DFT results

## Cd5S3Te2 (I-4m2)
rVV10 results
cell volume V: 600.1 Å³
number of formula units Z: 2
volume per atom: 30.00 Å³

## La₅Zr₂S₁₂ (C2/m, no. 12)
r²SCAN+rVV10 results
cell volume V (Z = 2): 1003 Å³
volume per atom: 26.40 Å³

## GaGeSiAs (R3m, no. 160)
r2SCAN results
cell volume V (hexagonal axes): 528.7 Å³
number of atoms in the cell: 24

## Rb₂PtCl₄ (P4/mmm, no. 123)
r2SCAN results
cell volume V: 228.0 Å³
number of atoms in the cell: 7

## Li6AsBi (Amm2)
SevenNet-0 (machine-learned potential) results
cell volume V (16 atoms): 302.1 Å³
volume per atom: 18.88 Å³

## Mg3Pt4Cd (P4/mmm)
r2SCAN results
cell volume V: 127.0 Å³
number of formula units Z: 1

## Rh₈Ga (I4/mmm, no. 139)
r2SCAN results
cell volume V: 249.0 Å³
number of atoms in the cell: 18

## B2 VRu (Pm-3m)
r2SCAN results
cell volume V: 26.92 Å³
number of atoms in the cell: 2

## PtNiCu2 (C2/m)
SevenNet-0 (machine-learned potential) results
cell volume V: 101.7 Å³
number of atoms in the cell: 8
volume per atom: 12.72 Å³

## MoCu₂Al (F4̄3m, no. 216)
r2SCAN results
remark: doubtful
cell volume V: 216.5 Å³
number of atoms in the cell: 16

## MgHg₃SeTe₃ (P4/mmm, no. 123)
PET-OMat-S (machine-learned potential) results
cell volume V: 220.4 Å³
number of formula units Z: 1

## CsRb₂Au₃Bi₂ (R3̄m, no. 166)
LDA results
cell volume V (hexagonal axes): 736.9 Å³
number of formula units Z: 3